{"formula": "Cs5Se4Th", "sg": "C2/m, #12", "xc": "r2SCAN+rVV10", "energy of formation [eV per atom]": -1.43}